DFT results

MACE-MPA-0+D3(BJ) (machine-learned potential) gives Sn3GeS2Se6 [P3m1] a softest optical mode frequency at q = 0 (negative if unstable) of 15.16 cm-1.
r2SCAN meta-GGA gives a neutral missing W atom in NbWGeSi$_{3}$ [P4mm] (24-atom supercell) an average DOS within approximately ±0.4 eV of the Fermi level of 0.296 states/eV per atom.
PBEsol + spin-orbit coupling gives HfZr2N [Cmc21] an electron-phonon resistivity at 300 K of 61 micro-ohm cm.
r2SCAN+U predicts that Li$_{2}$InVF$_{6}$ [P1] has an energy above the hull (EAH) of 72 meV atom⁻¹ and a mass per unit volume of 3.49 g cm⁻³.
r2SCAN meta-GGA gives Pd$_{8}$Se [I4/mmm] a bulk modulus of elasticity of 169 GPa.
r2SCAN+rVV10 gives NaAg$_{2}$GeF$_{8}$ [P2/m] an average volume of sodium atoms by Bader partitioning of 8.8 Å³, an average volume of silver atoms by Bader partitioning of 17.5 Å³, an average volume of germanium atoms by Bader partitioning of 5.5 Å³ and an average volume of fluorine atoms by Bader partitioning of 14.4 Å³.
HSE06 hybrid DFT gives Co$_{2}$Mn$_{3}$Sn(PO$_{4}$)$_{6}$ [P1] a calculated VBM–CBM gap of 1.9 eV.
r2SCAN meta-GGA predicts that the (01-18) ordered SrLaScGe$_{0.5}$Si$_{0.5}$O$_{6}$ surface [R3] has a surface energy γ of 1.3 J/m².